{"formula": "Fd-3m Ge(100) on P42/nmc ZrO2(001)", "experiment": "the interface of Ge with ZrO2: valence band offset 3.22 eV (Ge's edge is the higher, film, ultrathin interfacial GeOx or Zr-O-Ge bonding, synchrotron photoemission), conduction band offset 1.79 eV (ZrO2's edge is the higher, film, oxide grown by PLD, XPS)", "xc": "r²SCAN+rVV10 with HSE06 band edges", "valence offset (film less substrate) [eV]": 4.58, "conduction offset (film less substrate) [eV]": -0.44}
{"formula": "AgCuHgGeSe4", "sg": "I-4", "case": "(100)-plane biaxial strain: -0.5%", "xc": "r²SCAN", "lowest optical phonon at the zone centre (negative if imaginary) [cm⁻¹]": 23.31}
{"formula": "PbMnGe2Cl8", "sg": "P-1", "xc": "HSE06", "computed least direct gap [eV]": 4.17, "computed band gap with spin-orbit coupling [eV]": 3.58}
{"formula": "NpPt(010) surface", "sg": "Cmcm", "case": "film 15.4 angstroms in thickness", "xc": "r²SCAN", "remark": "doubtful: the cells may be in different spin or electronic states, so their differences needn't come from the stated change", "net moment [μB per atom]": 2.05}
{"formula": "interface between Rh(111) and Sr-terminated orthorhombic perovskite-structured SrHfO3(010)", "xc": "r²SCAN+rVV10 with HSE06 band edges", "electron barrier [eV]": 2.77}
{"formula": "4H-SnSe2", "sg": "P63mc", "case": "electrons", "xc": "HSE06 + SOC", "Seebeck coefficient at 900 K (doping 1e+18 per cm³) [μV/K]": -559, "Seebeck coefficient at 900 K (doping 1e+19 per cm³) [μV/K]": -401, "Seebeck coefficient at 900 K (doping 1e+20 per cm³) [μV/K]": -213, "Seebeck coefficient at 900 K (doping 1e+21 per cm³) [μV/K]": -81}
{"formula": "CaY3In2", "sg": "Pmma", "xc": "r²SCAN", "log moment slope with log volume": 0.52, "hydrostatic bulk modulus [GPa]": 50.6}
{"formula": "AgZn3", "sg": "P-6m2", "xc": "r²SCAN", "reflectance (450 nm) [%]": 73, "reflectance (550 nm) [%]": 74, "reflectance (633 nm) [%]": 73, "reflectance (650 nm) [%]": 72}